Calculated properties

Calculations on a (101) film of CoIn2 (about 8 Å thick) with PBEsol+DMFT yield a long-time d-shell moment in the paramagnet (maximum over sites) of 0.375 μB, a largest instantaneous d-shell moment m_inst of 1.448 μB and a quasiparticle mass renormalisation of 1.506.
With PBEsol+DMFT, we obtain for FePt5 (C2/m, No. 12) ((100) in-plane biaxial strain of +2%) a long-time d-shell moment in the paramagnet (maximum over sites) of 2.868 μB and a largest instantaneous d-shell moment m_inst of 3.012 μB.